Computed values

| Formula | Space group | System | Functional | Remark | Result |
|---|---|---|---|---|---|
| Pd4NiCuSn2 | #47 | +1.5% shear strain between [010] and [001] | GGA-PBEsol | - | computed energy band gap 0.0 eV |
| CsHfON | Pca21 | - | r²SCAN shifted to the HSE06 gap | - | RI at 589 nm (along a) 2.01; n_b(589 nm) 2.01; RI at 589 nm (along c) 2.04 |
| C12H18MnO14S2 | P-1 | - | HSE | - | max. abs. magnetic moment per Mn atom (within atomic spheres) 4.24 Bohr magnetons |
| LiMnRuO6 | C2 | - | r²SCAN | - | electric field gradient V_zz at Li -0.045 ×10²¹ V/m²; lithium electric field gradient (EFG) asymmetry parameter 0.92; size of the Li NMR quadrupolar coupling C_Q 0.044 MHz; maximum lithium nuclear quadrupole resonance (NQR) frequency 0.025 MHz; electric field gradient V_zz at Mn 0.66 ×10²¹ V/m²; manganese electric field gradient (EFG) asymmetry parameter 0.50 |
| ordered In0.5Al0.5Sb0.25As0.75 | #115 | - | HSE | - | lowest optical phonon frequency at Γ (imaginary shown as negative) 41.70 cm-1 |
| Mg5PtZn4 | P4/mmm | Al substituting for Mg (next to 6 Mg and 8 Zn), 1 in 20 | MVS | doubtful | density of electronic states g(E) within roughly 0.4 eV on either side of the Fermi level 0.267 states/eV per atom |
| R-3m B13C2(0001) on Pmc21 InGaN2(010) [wurtzite (10-10)] | - | - | r²SCAN+rVV10 | this method failed a lab check: work of separation | separation work 3.44 J m⁻² |
| Sc4RhAg2In | #166 | - | r²SCAN | - | bulk modulus B_0 95 GPa |
| P6/mmm YSi2(10-11) on P-62m CaP(10-10) | - | - | r²SCAN+rVV10 with HSE06 band edges | this method failed a lab check: a barrier's change between two metals on one substrate | electron barrier height 0.33 eV; hole barrier height 0.70 eV |
| GdAlO2 | P4/mmm | - | r²SCAN | - | cell volume per atom 12 Å^3/atom |
| Cs3MgMn2Cl9 | #160 | - | r²SCAN+U+rVV10 | - | ab-plane hole mass 4.0 m_e |
| RbLi2YBr6 | #146 | - | r²SCAN with spin–orbit coupling | - | energy separation of the spin-split valence bands 9 meV; coefficient α of the SOC-induced valence-band spin splitting 0.06 eV Å; conduction-band spin splitting 10 meV; spin-splitting coefficient α for conduction electrons 0.09 eV Å |
| YbBr2 | #60 | - | r²SCAN+rVV10 | - | specific heat at constant volume at 298 K 0.220 J g⁻¹ K⁻¹ |
| GdY7O12 | #24 | - | r²SCAN shifted to the HSE06 gap | - | E_onset (direct absorption, α = 1/μm) 5.69 eV; computed absorption onset relative to the band gap 0.17 eV; E_onset (direct absorption, α = 10/μm) 6.43 eV; 589 nm absorption coefficient due to k-conserving transitions 0.00 per μm; ideal solar conversion efficiency of a 0.5 micron thick PV cell without phonon-assisted absorption 0.0 % |
| CsRb2LaI6 | #146 | - | r²SCAN+rVV10 | - | VBM-referenced center of mass of the occupied La 4f partial DOS -0.39 eV; I 5p orbital occupancy per atom 5.6; VBM-referenced center of mass of the occupied I 5p partial DOS -0.68 eV |
| Au5InF8 | #82 | on the lattice of Ag5InF8 | GGA-PBEsol | - | lowest optical phonon frequency at Γ (imaginary shown as negative) 22.93 cm-1 |
| β-Ga2O3 | #12 | Ca at the Ga position adjacent to Be at the Ga position | HSE | the host may rearrange around Be_Ga–Ca_Ga(+1) | (0/+1) defect level above the top of the valence band 0.55 eV; (0/+1) defect level below the bottom of the conduction band 3.63 eV |
| Ba2CoAuN | #123 | at 3 GPa | HSE | - | lowest optical phonon frequency at Γ (imaginary shown as negative) 34.48 cm-1 |
| Ti2NbSb2 | #36 | - | r²SCAN | - | Ti 3d orbital occupancy per atom 3.0; Ti 3d-band center vs. E_F (occupied states) -1.79 eV; Nb 4d orbital occupancy per atom 4.5; Nb 4d-band center vs. E_F (occupied states) -1.90 eV; Sb 5s orbital occupancy per atom 1.5; Sb 5s-band center vs. E_F (occupied states) -10.25 eV |
| Hf6FeP2 | #189 | - | r²SCAN with spin–orbit coupling | - | Fe orbital moment for magnetization along [210] 0.037 Bohr magnetons |
| MnPbTeO6 | #149 | - | PET-OMat-S (machine-learned potential) | not the ground state | arithmetic mean of the Voigt and Reuss shear moduli 46.40 GPa; Young's modulus E in the Hill approximation 120.5 GPa; elastic stiffness coefficient c11 208.4 GPa; elastic stiffness coefficient c12 90.62 GPa; elastic stiffness coefficient c13 57.78 GPa; elastic stiffness coefficient c33 118.3 GPa |
| trigonal SrMg2N2(10-11) contacted by cubic LaSe(100), lattice match 2 | - | - | r²SCAN+rVV10 with HSE06 band edges | this method failed a lab check: a barrier's change between two metals on one substrate | electron barrier height 0.994 eV; hole barrier height 1.95 eV |
| hexagonal C(0001) deposited on tetragonal Ba2OTe(001) | - | - | r²SCAN+rVV10 | this method failed a lab check: work of separation | separation work 0.31 J m⁻² |
| RbAg2Br4 | #131 | - | r²SCAN+rVV10 | - | unscreened Drude plasma frequency ħω_p 1.92 eV; lowest bare plasma energy over all polarisations 0.05 eV; energy of the lowest-lying plasmon 1.13 eV; width of the transparent window on the high-energy side of the plasmon 0.51 eV; −ε_1/ε_2 at 633 nm 0.04; percentage of solar radiation absorbed by an opaque slab 80 % |
| NbRuIrPt | #47 | - | r²SCAN | - | niobium 4d density of states at the Fermi energy per eV per niobium atom 0.19; ruthenium 4d density of states at the Fermi energy per eV per ruthenium atom 0.58; iridium 5d density of states at the Fermi energy per eV per iridium atom 0.41; platinum 5d density of states at the Fermi energy per eV per platinum atom 0.20 |
| CoCO3 | #62 | at 300 K | r²SCAN+U | - | median mean free path of heat carriers 19 nm; median group velocity of heat-carrying phonons 3.3 km s⁻¹; median relaxation time of heat-carrying phonons 4.6 ps |
| Mg3B7O13F | R3c | - | HSE | - | computed minimum direct band gap 7.06 eV; computed energy gap including spin-orbit interaction 7.06 eV |
| WPd12Sn3 | #123 | - | r²SCAN | - | electronic DOS at the Fermi energy 0.33 per eV per atom |
| CaGaO(BO3) | #37 | - | r²SCAN | - | ion-clamped dielectric constant 2.71; lattice contribution to the static dielectric constant 4.01; n 1.65; birefringence δ 0.061; R (below E_g) 0.060; electronic contribution to the polarizability 8.15 Å³ per formula unit |
| Th2Rh2Cd | P4/mbm | (201) surface | r²SCAN+rVV10 | - | vacuum work function 3.3 eV |
| LaRhIrAl5 | #44 | - | r²SCAN | - | electric field gradient V_zz at La 16.2 ×10²¹ V/m²; lanthanum electric field gradient (EFG) asymmetry parameter 0.22; size of the La NMR quadrupolar coupling C_Q 80.7 MHz; maximum lanthanum nuclear quadrupole resonance (NQR) frequency 17.2 MHz; electric field gradient V_zz at Rh 1.30 ×10²¹ V/m² |
| BaTiH4 | R-3m | (11-20) surface, 3.4 Å film | r²SCAN | - | slab thickness d between the centres of the outermost atoms 2.587 Å; shortest interatomic distance d_min 1.905 Å |